Calculated properties

Formula; Space group; System; Theory; Result
Mn6N; C2/m, monoclinic; -; PBEsol+DMFT at 600 K with a fixed double counting; "magnetic-ion character at the poorer band edge in DMFT, set to 0 if gapless or if a wide band determines the gap 0.00 %; mean long-time local moment on manganese in dynamical mean-field theory 3.43 μ_B"
LaCo4Ni; P-6m2, hexagonal; double counting: fixed, bands: r2scan, kelvin: 600; r2SCAN+DMFT at 600 K with a fixed double counting; magnetic-ion character at the poorer band edge in DMFT, set to 0 if gapless or if a wide band determines the gap 0.00 %
ThMn2GaGe; I4mm, tetragonal; double counting: fixed, kelvin: 600; r2SCAN+DMFT at 600 K with a fixed double counting; magnetic-ion character at the poorer band edge in DMFT, set to 0 if gapless or if a wide band determines the gap 0.00 %
Ru3Al2Si4; Cmcm, orthorhombic; -; PBEsol+DMFT at 600 K with a fixed double counting; magnetic-ion character at the poorer band edge in DMFT, set to 0 if gapless or if a wide band determines the gap 0.00 %
Ti2TcFe; Fm-3m, cubic; -; PBEsol+DMFT at 600 K with a fixed double counting; magnetic-ion character at the poorer band edge in DMFT, set to 0 if gapless or if a wide band determines the gap 0.00 %
V5Te8; C2/m, monoclinic; -; r2SCAN+DMFT at 600 K with a fixed double counting; magnetic-ion character at the poorer band edge in DMFT, set to 0 if gapless or if a wide band determines the gap 0.00 %
Fe8BeB15; P1, triclinic; double counting: fixed, bands: pbesol, kelvin: 600; PBEsol+DMFT at 600 K with a fixed double counting; magnetic-ion character at the poorer band edge in DMFT, set to 0 if gapless or if a wide band determines the gap 0.00 %
CaMo2O4; Fd-3m; -; PBEsol+DMFT at 600 K; magnetic-ion character at the poorer band edge in DMFT, set to 0 if gapless or if a wide band determines the gap 83 %
NiMo3Te3; C2/m; double counting: fixed, bands: r2scan, kelvin: 600; r2SCAN+DMFT at 600 K with a fixed double counting; magnetic-ion character at the poorer band edge in DMFT, set to 0 if gapless or if a wide band determines the gap 0.00 %
Zr6Co7Al16; Fm-3m, cubic; -; r2SCAN+DMFT at 600 K with a fixed double counting; magnetic-ion character at the poorer band edge in DMFT, set to 0 if gapless or if a wide band determines the gap 0.00 %
MoMn4Ru3; P-6m2, hexagonal; double counting: fixed, bands: pbesol, kelvin: 600; PBEsol+DMFT at 600 K with a fixed double counting; magnetic-ion character at the poorer band edge in DMFT, set to 0 if gapless or if a wide band determines the gap 0.00 %
Pb2LaCu3O7; Pmmm; double counting: following, kelvin: 600; r2SCAN+DMFT at 600 K; magnetic-ion character at the poorer band edge in DMFT, set to 0 if gapless or if a wide band determines the gap 0.00 %
ordered Ta0.25Nb0.75C; Cmmm, orthorhombic; -; r2SCAN+DMFT at 600 K with a fixed double counting; magnetic-ion character at the poorer band edge in DMFT, set to 0 if gapless or if a wide band determines the gap 0.00 %
MnFeRu2; Pmm2, orthorhombic; double counting: fixed, bands: pbesol, kelvin: 600; PBEsol+DMFT at 600 K with a fixed double counting; magnetic-ion character at the poorer band edge in DMFT, set to 0 if gapless or if a wide band determines the gap 0.00 %
Ca3CuNi2N3; Cccm; double counting: fixed, bands: pbesol, kelvin: 600; PBEsol+DMFT at 600 K with a fixed double counting; magnetic-ion character at the poorer band edge in DMFT, set to 0 if gapless or if a wide band determines the gap 0.00 %
TiFeAl; Cmcm, orthorhombic; double counting: fixed, bands: pbesol, kelvin: 600; PBEsol+DMFT at 600 K with a fixed double counting; magnetic-ion character at the poorer band edge in DMFT, set to 0 if gapless or if a wide band determines the gap 0.00 %